{"formula": "trigonal UCu2P2", "sg": "P-3m1, trigonal", "xc": "r2SCAN meta-GGA", "calculated density [g/cm^3]": 8.40}
{"formula": "B(01-12) on a BeSiN2(010) substrate", "xc": "r²SCAN+rVV10", "W_sep [J m-2]": 4.89, "minimum interfacial distance [Å]": 1.60, "interface dipole potential [eV]": 1.17}
{"formula": "trigonal Zr2PtS6", "sg": "P-31m, trigonal", "case": "-1% (0001) biaxial strain", "xc": "M06-2X", "calculated energy gap [eV]": 4.24}
{"formula": "monoclinic Ag2CdSiSSe3", "sg": "Cm, monoclinic", "xc": "GAM", "lowest q = 0 optical phonon frequency ν_opt (minus sign if imaginary) [cm⁻¹]": 35.69}
{"formula": "Ba2NdMoO6", "sg": "C2/m", "xc": "r²SCAN+U", "mean Ba Bader volume [Å^3]": 23.4, "mean Nd Bader volume [Å^3]": 15.9, "mean Mo Bader volume [Å^3]": 9.3, "mean O Bader volume [Å^3]": 14.1}
{"formula": "Pt2Ag8Au", "sg": "C2/m", "xc": "r2SCAN meta-GGA", "Pt 5d PDOS at E_F (states/eV/Pt atom)": 0.44, "Ag 4d PDOS at E_F (states/eV/Ag atom)": 0.050, "Au 5d PDOS at E_F (states/eV/Au atom)": 0.053}
{"formula": "tetragonal FePt9Sn2", "sg": "P4/mmm, tetragonal", "xc": "r2SCAN meta-GGA", "maximum integrated spin magnetization within an atomic sphere [μ_B]": 3.68}
{"formula": "CoPtSi2", "sg": "P21", "case": "(001) surface, 9.4 Å film", "xc": "r2SCAN meta-GGA", "mean distance to the closest neighbouring atom [Å]": 2.330, "slab thickness between the outermost nuclei [Å]": 8.509, "minimum interatomic distance [Å]": 2.267}
{"formula": "monoclinic C8H12Li2N2O13", "sg": "P21/m, monoclinic", "xc": "r²SCAN+rVV10", "occupation n_2p per C atom": 2.1, "occupied C 2p band center relative to the valence band maximum [eV]": -5.75, "occupation n_2p per O atom": 4.8, "occupied O 2p band center relative to the valence band maximum [eV]": -3.04, "occupation n_2p per N atom": 3.3, "occupied N 2p band center relative to the valence band maximum [eV]": -3.21}
{"formula": "triclinic CuC4N10H10Cl2", "sg": "P-1, triclinic", "xc": "r²SCAN+rVV10", "mean Bader charge on copper atoms [e]": 1.08, "mean Bader charge on carbon atoms [e]": 0.94, "mean Bader charge on nitrogen atoms [e]": -0.60, "mean Bader charge on hydrogen atoms [e]": 0.25, "mean Bader charge on chlorine atoms [e]": -0.65}
{"formula": "orthorhombic RhPt2Zn", "sg": "Cmmm, orthorhombic", "case": "-3% (001) biaxial strain", "xc": "r2SCAN meta-GGA", "remark": "without LO-TO splitting", "highest optical phonon frequency at Γ [cm⁻¹]": 250}
{"formula": "triclinic Co6OF11", "sg": "P1, triclinic", "xc": "r²SCAN+U", "formation energy relative to the convex hull [meV atom⁻¹]": 24, "calculated density [g/cm^3]": 4.65}
{"formula": "monoclinic Tl2MnUCl8", "sg": "P2/m, monoclinic", "xc": "r²SCAN+U+rVV10", "formation energy relative to the convex hull [meV atom⁻¹]": 86, "calculated density [g/cm^3]": 4.53, "formation energy per atom including spin-orbit coupling [eV atom⁻¹]": -1.587}
{"formula": "Fm-3m Th(111) on Cc Ga2S3(010)", "xc": "r²SCAN+rVV10 with HSE06 band edges", "remark": "this method failed a lab check: a barrier's change between two metals on one substrate", "barrier height Φ_Bn [eV]": 1.00, "barrier height Φ_Bp [eV]": 1.97}
{"formula": "monoclinic Cu2Ge3O8", "sg": "C2/m, monoclinic", "xc": "r2SCAN meta-GGA", "ratio of bulk modulus to shear modulus": 2.08, "longitudinal wave velocity [km s⁻¹]": 6.77, "S-wave velocity V_S [km s⁻¹]": 3.66, "Debye sound velocity v_D [km s⁻¹]": 4.09, "Debye temperature T_D [K]": 559, "κ_L,min [W/mK]": 1.7}
{"formula": "cubic VMo3", "sg": "Fm-3m, cubic", "xc": "phonons alone in r²SCAN, at 300 K", "electron λ_mfp (300 K, r2SCAN, any SOC correction applied) [nm]": 16.2, "resistivity due to phonon scattering at 300 K, calculated with the r2SCAN functional and any correction for spin-orbit interaction [μΩ-cm]": 4.89}